- MgVO3 in Imma: r2SCANh Eg (r2SCANh) 3.10 eV, difference between the direct and fundamental band gaps (r2SCANh) 0.16 eV